WAl₃ (Pmm2), neutral vacant Al site (site 3 of 3), 32-atom cell, Al-rich
functional: HSE06 hybrid DFT
remark: doubtful: it includes the strain energy of another functional's geometry
formation energy: 2.15 eV

Sc₅S₇ (C2/m), neutral vacant S site (site 2 of 4), 36-atom cell, Sc-rich
functional: PET-OMAD-S (machine-learned potential)
formation energy: 0.33 eV

Ti₄Nb₄Si₅Ge₃ (Pm), neutral vacant Ge site (site 2 of 3), 32-atom cell, from the pure elements
functional: r²SCAN+SOC
remark: doubtful: it includes the strain energy of another functional's geometry
formation energy: 2.11 eV

TiFeRuGe (F-43m), neutral Ge vacancy, Ge-rich
functional: r2SCAN meta-GGA
remark: ends as Ru on Ge's site beside a vacancy of Ru
formation energy: 3.16 eV

CaRh₂Ge₂ (I4/mmm), neutral vacant Ge site, 25-atom cell, from the pure elements
functional: MACE-MPA-0 (machine-learned potential)
formation energy: 2.56 eV

KNa₁₁BiNb₃O₁₆ (Cm), neutral vacant O site, O-rich
functional: r2SCAN meta-GGA
formation energy: 2.41 eV

Ta₂WCN₂ (P3m1), neutral Ta-on-W antisite defect, 24-atom cell, from the pure elements
functional: PET-OMAD-S (machine-learned potential)
formation energy: -1.11 eV

RuRh2Ga3 (P-3m1), neutral Ga vacancy (next to 7 Rh and 1 Ru), 36-atom cell, from the pure elements
functional: SOGGA11
remark: doubtful: it includes the strain energy of another functional's geometry
formation energy: 1.68 eV

Cu₂Bi₅O₁₂ (C2/m), neutral vacant O site (next to 1 Bi and 2 Cu), 38-atom cell, from the pure elements
functional: MACE-MPA-0 (machine-learned potential)
formation energy: -0.55 eV

AgCuIn₂Sn₂S₈ (Imm2), neutral Sn-on-S antisite defect (next to 1 Cu, 1 In and 2 Sn), 28-atom cell, from the pure elements
functional: SCAN+rVV10
remark: doubtful: it includes the strain energy of another functional's geometry
formation energy: 2.73 eV

Ag₆Cu (I4/mmm), neutral interstitial N atom, 35-atom cell, Cu-rich
functional: DFT (PBEsol)
formation energy: 2.40 eV

Li₂PdBr₆ (P3̄1m), neutral Li self-interstitial, 27-atom cell, from the pure elements
functional: DFT-LDA
remark: doubtful: it includes the strain energy of another functional's geometry
formation energy: -2.48 eV

ScHfZn₂ (P4/mmm), neutral Sc-on-Zn antisite defect, 32-atom cell, from the pure elements
functional: HSE06 hybrid DFT
remark: doubtful: it includes the strain energy of another functional's geometry
formation energy: 1.98 eV

Mg₃Zr (P6₃/mmc), neutral vacant Zr site, 24-atom cell, Zr-rich
functional: AM05
remark: doubtful: it includes the strain energy of another functional's geometry
formation energy: 1.00 eV

Cd₄ZnSSe₄ (R3m), neutral vacant Cd site (site 4 of 4), 30-atom cell, from the pure elements
functional: r²SCAN+rVV10
remark: doubtful: it includes the strain energy of another functional's geometry
formation energy: 4.31 eV

Co2WSi3 (P-4m2), neutral W vacancy, 24-atom cell, from the pure elements
functional: r2SCAN meta-GGA
formation energy: 2.23 eV